First-principles data

PBE gives La₃TiAl₂O₉ (P4/mmm) (remark: another spin order may be lower) a total magnetic moment per formula unit of 0.69 μB.
r²SCAN gives Ba₃Zn₂NpO₉ (P3̄m1) a total magnetic moment per formula unit of 1.00 μB.
r²SCAN gives CsCl-type cobalt monosilicide a total magnetic moment per formula unit of 0.92 μB.
r²SCAN+rVV10 gives ZnBe₂Se₃ (Imm2) a total magnetic moment per formula unit of 0.00 μB.
HSE06 predicts that Rb₂VBr₂I₄ (I4/mmm) (remark: another spin order may be lower) has a total magnetic moment per formula unit of 1.00 μB.
HSE06 gives AlB₂N₃ (Imm2) a total magnetic moment per formula unit of 0.00 μB.
r²SCAN+rVV10 gives CsZr₈Si₈Sb₄Te₄ (Cmmm) a total magnetic moment per formula unit of 0.00 μB.
HSEsol gives SrMgZnN₂ (P2₁/c) a total magnetic moment per formula unit of 0.00 μB.